DFT results

Crystal	Space group	Theory	Result
Sm2Pd4Ga3	Cmce	r2SCAN	volume of the conventional unit cell (Z = 4) 657.0 Å³
YSc2N3	P-3m1	PET-MAD-S 1.6 (machine-learned potential)	conventional cell volume (6 atoms) 74.35 Å³